Formula & Space group & Method & Remark & Result \\
\hline
In2AuPd5 & I4/mmm, #139 & r²SCAN & - & volume of the unit cell (16 atoms) 261.1 Å³; volume per atom 16.32 Å³ \\
HgZnSi2P4 & I-4 & r²SCAN & - & volume of the unit cell 320.0 Å³; number of formula units Z 2 \\
Hg2STe & P3m1, #156 & PBE & - & volume of the unit cell 127.6 Å³; number of formula units Z 1; volume per atom 31.90 Å³ \\
Cd3I5 & C2/m, #12 & r2SCAN+rVV10 & - & volume of the unit cell 1180 Å³; number of atoms in the cell 32 \\
SrIBr & Pnma, #62 & r2SCAN+rVV10 & - & volume of the unit cell (12 atoms) 396.4 Å³ \\
PdC10N2H8Cl4 & P-1 & r2SCAN+rVV10 & - & volume of the unit cell 317.2 Å³; number of atoms in the cell 25; volume per atom 12.69 Å³ \\
RbSrSb & P4/nmm & HSE06 & - & volume of the unit cell 277.1 Å³; number of formula units Z 2 \\
GeO2 & C2, #5 & PBEsol & - & volume of the unit cell (24 atoms) 471.8 Å³ \\
SnCdPb2Se2S2 & Pm, #6 & MACE-MPA-0 (machine-learned potential) & - & volume of the unit cell (Z = 3) 632.0 Å³ \\
IrBa2O4 & I4/mmm, #139 & r²SCAN & - & volume of the unit cell (14 atoms) 214.8 Å³ \\
AuTi2 & I4/mmm, #139 & rVV10 & - & volume of the unit cell 105.1 Å³; number of atoms in the cell 6 \\
CsWBr6 & R-3m & LDA & - & volume of the unit cell (hexagonal axes, Z = 3) 692.5 Å³ \\
Zn4Se3Te & P3m1, #156 & Stillinger-Weber (force field) & - & volume of the unit cell 194.4 Å³; number of formula units Z 1; volume per atom 24.29 Å³ \\
A15 V3Ge & - & revTPSS & - & volume of the unit cell 104.8 Å³; number of formula units Z 2 \\
Pt7Pd & Fm-3m & r²SCAN & - & volume of the unit cell 487.2 Å³; number of formula units Z 4 \\
Zn2YbP2 & P-3m1, #164 & HSE06 & - & volume of the unit cell (5 atoms) 96.07 Å³ \\
RhOF & P42/m, #84 & r²SCAN & - & volume of the unit cell 137.6 Å³; number of formula units Z 4 \\
wurtzite HgTe & - & PET-MAD-S 1.6 (machine-learned potential) & - & volume of the unit cell (4 atoms) 142.5 Å³ \\
BiInNa2 & P4/mmm, #123 & r²SCAN & - & volume of the unit cell (Z = 1) 108.2 Å³ \\
Cu2CdSiS4 & Pmn21 & r²SCAN & - & volume of the unit cell 305.9 Å³; number of formula units Z 2 \\
Ga5Au2Sr & P4mm, #99 & r2SCAN+rVV10 & - & volume of the unit cell 159.6 Å³; number of formula units Z 1; volume per atom 19.95 Å³ \\
Zn2Co3MnMoHf & Pmm2, #25 & r²SCAN & - & volume of the unit cell 107.2 Å³; number of formula units Z 1; volume per atom 13.40 Å³ \\
Re23Ti3Si3 & R3m, #160 & r²SCAN & - & volume of the unit cell (hexagonal axes, 87 atoms) 1278 Å³; volume per atom 14.69 Å³ \\
NiCoFeV & Pmmm, #47 & PBEsol & doubtful & volume of the unit cell (Z = 1) 42.99 Å³ \\
Sc2AsTe & R3m & r²SCAN & - & volume of the unit cell (hexagonal axes) 276.0 Å³; number of atoms in the cell 12; volume per atom 23.00 Å³ \\
TiSi & Cmmm, #65 & LDA & - & volume of the unit cell (4 atoms) 55.10 Å³; volume per atom 13.78 Å³ \\
Hf2SnC MAX phase & P63/mmc & SCAN & - & volume of the unit cell (8 atoms) 136.2 Å³ \\
Zn4Sn3GeO12 & Cm & rigid-ion Morse (force field) & - & volume of the unit cell 640.1 Å³; number of formula units Z 2 \\
PdTa2 & Fmmm, #69 & r²SCAN & - & volume of the unit cell 200.9 Å³; number of atoms in the cell 12 \\
MoGe2C3 & P3m1, #156 & PBEsol & - & volume of the unit cell 73.11 Å³; number of atoms in the cell 6 \\
Zn2P2S6 & C2/m, #12 & r²SCAN & - & volume of the unit cell 415.6 Å³; number of atoms in the cell 20 \\
PbAg8 & I4/mmm, #139 & GFN1-xTB (tight binding) & - & volume of the unit cell (Z = 2) 347.7 Å³ \\